When Y2MgS3 (space group I4/mmm, tetragonal) is calculated with r2SCAN meta-GGA, the EFG Vzz (Y) is 3.12 ×10²¹ V/m², the Y quadrupolar asymmetry parameter ηQ is 0.00, the EFG Vzz (Mg) is -0.37 ×10²¹ V/m², the Mg quadrupolar asymmetry parameter ηQ is 0.00, the magnitude of the Mg quadrupole coupling constant is 1.78 MHz and the highest-frequency Mg NQR line is 0.535 MHz.